Ir$_{4}$Zr$_{7}$Y$_{3}$ (C2/m) | r²SCAN | Im ε$_{inter}$ at ħω = 0.5 eV 75 | Im ε$_{inter}$ at ħω = 0.75 eV 48 | Im ε$_{inter}$ at ħω = 1 eV 37 | Im ε$_{inter}$ at ħω = 1.25 eV 28 | Im ε$_{inter}$ at ħω = 1.5 eV 23 | Im ε$_{inter}$ at ħω = 2 eV 19
Al$_{20}$V$_{2}$Y (Fd$\bar{3}$m) | r²SCAN | Im ε$_{inter}$ at ħω = 3 eV 20 | Im ε$_{inter}$ at ħω = 5 eV 7.7
AuCu3-type Sn$_{3}$U | r²SCAN | Im ε$_{inter}$ at ħω = 3 eV 14 | Im ε$_{inter}$ at ħω = 5 eV 9.0
CuZrMg$_{14}$ (Amm2) | r²SCAN | Im ε$_{inter}$ at ħω = 0.5 eV 144 | Im ε$_{inter}$ at ħω = 0.75 eV 94 | Im ε$_{inter}$ at ħω = 1 eV 75 | Im ε$_{inter}$ at ħω = 1.25 eV 56 | Im ε$_{inter}$ at ħω = 1.5 eV 38 | Im ε$_{inter}$ at ħω = 2 eV 19